Simulation summary

tetragonal Cu2GaS2Br (I-4m2), gap: HSE06, wavelength: 589, thickness: 500 / HSE06 (with PBE's spin-orbit coupling added) / calculated excess of the least direct gap over the band gap with spin-orbit coupling: 0.00 eV